First-principles data

At the r2SCAN with HSE06 band edges level, Pt3Zn on SiGe(001) (remark: this method failed its lab check) shows a Schottky barrier to the conduction band of 0.76 eV and a Schottky barrier to the valence band of 0.27 eV.

At the r2SCAN+rVV10 with HSE06 band edges level, a C49 ZrSi<sub>2</sub>(010)/rhombohedral Ga<sub>2</sub>O<sub>3</sub>(01-12) stack (remark: this method failed a lab check: a barrier's change between two metals on one substrate) shows a Schottky barrier to the conduction band of 0.90 eV and a Schottky barrier to the valence band of 3.73 eV.